Computed values

SbGa₃P₃As (space group No. 160) was studied in OFR2, where its conventional cell volume (hexagonal axes, 24 atoms) equals 545.0 Å³.

Within r2SCAN, NaHF(BF4) (space group Pc) is found to have a conventional cell volume (16 atoms) of 179.7 Å³ and a volume per atom of 11.23 Å³.

Within HSE06, PtNiAgAl₃ (space group No. 99) is found to have a conventional cell volume of 85.14 Å³ and a number of formula units Z of 1.

orpiment (arsenic trisulfide) (space group No. 14) was studied in PBEsol, where its conventional cell volume (Z = 4) equals 444.0 Å³ and its volume per atom equals 22.20 Å³.

Na₂MgSnTe₄ (space group No. 121) was studied in r2SCAN+rVV10, where its conventional cell volume equals 489.6 Å³, its number of atoms in the cell equals 16 and its volume per atom equals 30.60 Å³.

La₃AlSn₃ (space group No. 12) was studied in r2SCAN, where its conventional cell volume equals 829.4 Å³ and its number of formula units Z equals 4.

Within r2SCAN, KMnBi (space group No. 129) is found to have a conventional cell volume of 188.6 Å³ and a number of formula units Z of 2.

Within r2SCAN+rVV10, Ac2TeSe (space group I41/amd) is found to have a conventional cell volume of 546.7 Å³ and a number of formula units Z of 4.

Within r2SCAN+rVV10, K₄Li₆Cd₂S₇ (space group No. 119) is found to have a conventional cell volume of 796.9 Å³ and a number of atoms in the cell of 38.

Within r2SCAN+D3(BJ), Ba2AuAs (space group Fm-3m) is found to have a conventional cell volume of 503.3 Å³ and a number of atoms in the cell of 16.

KICl (space group No. 139) was studied in r2SCAN, where its conventional cell volume (Z = 4) equals 453.5 Å³.

TaCd (space group No. 67) was studied in LDA, where its conventional cell volume equals 143.8 Å³, its number of atoms in the cell equals 8 and its volume per atom equals 17.97 Å³.

niobium oxide dibromide (space group No. 5) was studied in vdW-DF3-opt2, where its conventional cell volume (Z = 4) equals 364.9 Å³.

Within r2SCAN, HfW2Mo3C6 (space group P3m1) is found to have a conventional cell volume (12 atoms) of 129.1 Å³ and a volume per atom of 10.76 Å³.

rubidium hexatitanate (space group No. 12) was studied in r2SCAN, where its conventional cell volume equals 546.4 Å³ and its number of formula units Z equals 2.

Within WC, Pt₂BeGa (space group No. 225) is found to have a conventional cell volume (16 atoms) of 212.3 Å³.

Within rVV10, In4TeSe2S (space group Cm) is found to have a conventional cell volume of 503.4 Å³ and a number of atoms in the cell of 16.

CdHgSSe (space group No. 31) was studied in PET-OMAD-S (machine-learned potential), where its conventional cell volume equals 213.4 Å³, its number of formula units Z equals 2 and its volume per atom equals 26.67 Å³.

strontium titanate (space group No. 99) was studied in MACE-MPA-0+D3(BJ) (machine-learned potential), where its conventional cell volume equals 60.26 Å³ and its number of formula units Z equals 1.

Na₂HgO₂ (space group No. 139) was studied in r2SCAN, where its conventional cell volume (10 atoms) equals 152.7 Å³.

GeSn4SiN8 (space group Pm) was studied in PET-OMat-S (machine-learned potential), where its conventional cell volume equals 212.6 Å³ and its number of formula units Z equals 1.

Within r2SCAN, Sc₆Pd₅Si (space group No. 65) is found to have a conventional cell volume (Z = 2) of 429.4 Å³.

Within MEAM (force field), Cu₅Co₃ (space group No. 187) is found to have a conventional cell volume (Z = 1) of 103.5 Å³ and a volume per atom of 12.93 Å³.

K3Cd2Cl7 (space group I4/mmm) was studied in HSE06, where its conventional cell volume (Z = 2) equals 709.0 Å³.